Task: estimate the HSE06 hybrid DFT result for Mg4S2SeTe (space group C2/m, #12).
Answer: volume 20.3 Å³/atom

Q: What does r2SCAN meta-GGA give for Cd substituting for Pd in PdTe2 (space group P-3m1) (5.56% Cd)?
A: The density of states within about 0.4 eV of the Fermi level is 0.470 states/eV per atom.